DFT results

## VS2 (vanadium sulfide) (P63mc, No. 186)
r²SCAN+D3(BJ) results
remark: doubtful
lowest optical phonon at the zone centre (negative if imaginary): 35.29 cm⁻¹

## Ta2TiWC3 (tantalum titanium tungsten carbide) (R3m, No. 160)
PET-OMat-S (machine-learned potential) results
lowest optical phonon at the zone centre (negative if imaginary): 44.38 cm⁻¹

## AuAlS2 (gold aluminum sulfide) (P2/c, No. 13)
PBEsol results
lowest optical phonon at the zone centre (negative if imaginary): 47.33 cm⁻¹

## ordered Hg0.75Zn0.25S (R3m, No. 160)
PBEsol+D3(BJ) results
lowest optical phonon at the zone centre (negative if imaginary): 19.08 cm⁻¹

## BeCdO2 (beryllium cadmium oxide) (Pmc21, No. 26)
N12 results
lowest optical phonon at the zone centre (negative if imaginary): 81.73 cm⁻¹
mean electronic relative permittivity: 4.460
long-wavelength refractive index (mean over directions): 2.112

## AgCd2GaTe4 (silver cadmium gallium telluride) (I-42m, No. 121)
HSE06 results
lowest optical phonon at the zone centre (negative if imaginary): 35.29 cm⁻¹

## ordered In0.75Ga0.25Se0.25S0.75 (Pm, No. 6), -3% biaxial strain in the (001) plane, other dimensions held
r2SCAN results
lowest optical phonon at the zone centre (negative if imaginary): 43.63 cm⁻¹

## NOClF4 (I4cm, No. 108), at 4.5 GPa
PET-OMAD-S+D3(BJ) (machine-learned potential) results
lowest optical phonon at the zone centre (negative if imaginary): 73.58 cm⁻¹

## Ni2AgZn intermetallic (Fm-3m, No. 225), at 16 GPa
PBEsol results
lowest optical phonon at the zone centre (negative if imaginary): 206.3 cm⁻¹

## BaBi2O4 (barium bismuth oxide) (C2/m, No. 12), -1.2% biaxial strain in the (100) plane
rVV10 results
lowest optical phonon at the zone centre (negative if imaginary): 39.87 cm⁻¹

## Sr2CaAg3 intermetallic (P4/mmm, No. 123)
PBEsol results
lowest optical phonon at the zone centre (negative if imaginary): 47.78 cm⁻¹
resistivity from phonons at 300 K (in the basal plane): 16.97 μΩ cm
resistivity from phonons at 300 K (along c): 19.68 μΩ cm
electron-phonon coupling constant λ: 0.397
electrons' mean free path at 300 K: 7.524 nm

## WIn2SbO8 (Cmmm, No. 65)
HSE06 results
lowest optical phonon at the zone centre (negative if imaginary): 105.4 cm⁻¹